DFT results

r2SCAN+rVV10 with HSE06 band edges gives the point defect P_Si in AgCuZnSiTe4 (I-4) an ε(+1/0) − Ev of 0.33 eV, an Ec − ε(+1/0) of 0.65 eV, an ε(0/−1) − Ev of 0.74 eV and an Ec − ε(0/−1) of 0.24 eV.

DFT-PBEsol predicts that LiMnBi (P4/nmm) (remark: not the ground state) has a K0 of 32 GPa.

DFT-r2SCAN predicts that Mn3O4 (I41/amd) (remark: in its own antiferromagnetic order) has a net magnetic moment μ of 0.00 μB/atom. Measurements on it find a saturation moment per atom of 0.264 μB (body-centred tetragonal, 0 K).

DFT-r2SCAN predicts that Sc2B (R-3m) has an average volume per atom of 19.9 Å^3/atom.

DFT-HSE06 predicts that Y3PdO (Cmcm) has a theoretical electronic band gap of 0.00 eV.

DFT-r2SCAN predicts that Nb2Co2In (P4/mbm) has a ΔEf of -0.10 eV/atom.

r2SCAN + SOC predicts that SnAs4Se7 (P-3m1) (remark: The undoped crystal's own electrons and holes change the coefficient by 10 μV/K or more up to 10¹⁸ per cm³ at 300 K, up to 10¹⁹ at 600 K and up to 10²⁰ at 900 K, and the second set's often at heavier doping and lower temperature too. Those values, of which some even have their sign reversed, hang on the gap, and on giving electrons and holes the same relaxation time. r2SCAN usually makes a gap too narrow. HSE06 gives these bands a gap of 0.42 eV) has a σa/τ (undoped, 300 K) of 0.013 ×10¹⁸ per Ω m s, a σa/τ (undoped, 600 K) of 0.48 ×10¹⁸ per Ω m s and a σa/τ (undoped, 900 K) of 1.8 ×10¹⁸ per Ω m s.

DFT-HSE06 predicts that Ag2Ru2O7 (C2/m) has a theoretical electronic band gap of 1.51 eV.

r2SCAN+rVV10 with HSE06 band edges gives the monoclinic LuNbO4(010)/orthorhombic Sr3P4(010) heterojunction a VBM of LuNbO4 relative to Sr3P4 of -4.28 eV and a CBM of LuNbO4 relative to Sr3P4 of -0.58 eV.

mBJ gives LiCdSeI (R3m) an electron effective mass of 0.24 m₀.

r2SCAN+rVV10 predicts that LiBaLaS3 (Pnma) has a mean net atomic charge of Li from Bader analysis of 0.87 e, a mean net atomic charge of Ba from Bader analysis of 1.46 e, a mean net atomic charge of La from Bader analysis of 1.93 e and a mean net atomic charge of S from Bader analysis of -1.42 e.

DFT-r2SCAN gives Ba2Pt5B4 (C2/m) a barium 5d density of states at the Fermi energy per eV per barium atom of 0.18, a platinum 5d density of states at the Fermi energy per eV per platinum atom of 0.17 and a boron 2p density of states at the Fermi energy per eV per boron atom of 0.18.

r2SCAN+U gives BiCrO4 (Cmcm) a net magnetic moment μ of 0.00 μB/atom.

DFT-r2SCAN predicts that CuMg5O6 (C2/m) has a Vzz at the Cu nucleus of -20.7 ×10²¹ V/m², an EFG asymmetry (Cu) of 0.02, a size of the Cu NMR quadrupolar coupling CQ of 110 MHz and a highest pure quadrupole resonance frequency of copper of 55.1 MHz.

rev-vdW-DF2 predicts that Ca2Bi2Te5 (P-3m1) has a ΔEf of -0.86 eV/atom.

DFT-r2SCAN gives SrTiGe2O7 (C2) a largest longitudinal piezoelectric stress constant of 1.09 C m⁻², a maximum d33 over all directions of 5.6 pC/N, a max. piezo charge constant d (shear mode) of 10.8 pC/N, an unsigned hydrostatic piezo coefficient dh of 6.0 pC/N, a max. longitudinal piezo voltage constant g of 40.6 mV m/N and a maximum thickness-mode electromechanical coupling coefficient k_t² of 4.5 %.

DFT-r2SCAN predicts that MnRhIrPt (Pmmm) (remark: metallic, and in good metals electrons carry most of the heat) has a B/G of 1.85, a vl of 5.14 km/s, a shear wave velocity of 2.88 km/s, a Debye sound velocity vD of 3.21 km/s, a Debye temperature TD of 395 K and a lower limit of lattice thermal conductivity of 1.0 W/mK.

DFT-r2SCAN predicts that Cu6Se2S (C2/m) has a ΔEf of -0.10 eV/atom.

HSE06 + SOC predicts that free holes in LaMg3Sb3 (R-3) has a maximum PF/τ at room temperature of 3.3 ×10¹⁰ W/(m K² s), a maximum PF/τ at 600 K of 11 ×10¹⁰ W/(m K² s) and a maximum PF/τ at 900 K of 21 ×10¹⁰ W/(m K² s).

DFT-r2SCAN predicts that Ca4Nb2O9 (P21/c) has a Nb–O nearest-neighbor distance of 1.90 Å and a Ca–O nearest-neighbor distance of 2.26 Å.

r2SCAN+U and HSE06 predicts that ZnMnWO6 (P42nm) has a highest polar LO phonon frequency of 870 cm-1.

DFT-r2SCAN predicts that Ta2V3Si (R-3m) has a shortest V–V distance of 2.46 Å, a V–Si nearest-neighbor distance of 2.53 Å and a Ta–Si nearest-neighbor distance of 2.89 Å.

DFT-r2SCAN predicts that B144O23S (P3m1) (ISPIN = 1) has an average volume per atom of 7.4 Å^3/atom.

RPA@r2SCAN predicts that HfZrS3Te (P3m1) (remark: doubtful: it includes the strain energy of another functional's geometry) has a ΔEf of -1.57 eV/atom.

vdW-DF2 predicts that TiN has a polycrystalline shear modulus G of 165 GPa, an isotropic Young's modulus of 404 GPa, a polycrystalline Poisson's ratio ν of 0.226, an elastic stiffness c11 of 493 GPa, an elastic stiffness c12 of 123 GPa and an elastic stiffness c13 of 123 GPa. As measured, TiN (Fm-3m) has a shear modulus of 173 GPa (Brillouin scattering), a Young's modulus of 340 GPa, a Poisson's ratio of 0.25, a C11 of 625 GPa (cubic) and a C12 of 165 GPa (cubic).

PBEsol + SOC gives Pt5ZnP (P4/mmm) a ħω_ph at 50% of cumulative ρ(77 K) of 9.7 meV.

DFT-r2SCAN gives LiMn2Ga (Fm-3m) an average volume per atom of 14.3 Å^3/atom.

r2SCAN+rVV10 gives CsNaRuBr6 (C2) a density of states effective mass for electrons of 14 m₀, an effective conduction band density of states (300 K) of 1.3e+21 cm⁻³, an energy separation to the next conduction band of the same spin of 0.00 eV, an effective mass (holes) of 10 m₀, a hole DOS mass mdh of 11 m₀ and a Nv at room temperature of 8.6e+20 cm⁻³.

DFT-r2SCAN gives DyAl3(BO3)4 (R32) (remark: signs depend on the cell's orientation) a r11^el of -0.72 pm/V and a r41^el of 0.00 pm/V.

r2SCAN+U predicts that CrP4O12 (C2/c) has a stiffness coefficient c11 of 120 GPa, a stiffness coefficient c12 of 19.9 GPa, a stiffness coefficient c13 of -19.2 GPa, a stiffness coefficient c22 of 85.0 GPa, a stiffness coefficient c23 of -19.8 GPa and a stiffness coefficient c33 of 52.5 GPa.

DFT-r2SCAN gives La2Pd4InGe3 (P-4m2) a Vzz at the La nucleus of 4.79 ×10²¹ V/m², an EFG asymmetry (La) of 0.69, a size of the La NMR quadrupolar coupling CQ of 23.9 MHz, a highest pure quadrupole resonance frequency of lanthanum of 4.85 MHz, a Vzz at the In nucleus of -10.9 ×10²¹ V/m² and an EFG asymmetry (In) of 0.00.

r2SCAN+rVV10 predicts that InP2S6 (R3) has a K0 of 23 GPa.